With HSE, we obtain for Sc2SiS [Cmcm] a free path beyond which half of the heat is carried at 300 K by the Boltzmann equation in HSE06 of 31.8 nm and a share of the heat-carrying phonons' scattering that is by four-phonon collisions at 300 K by the Boltzmann equation in HSE06 of 10.9 %.